{"formula": "beta-B2O3", "case": "temperature: 1200", "xc": "PET-MAD corrected by r²SCAN, by classical dynamics at 300 K", "linear thermal expansivity at room temperature by molecular dynamics using an interatomic potential corrected by density functional theory [10⁻⁶/K]": 8.6}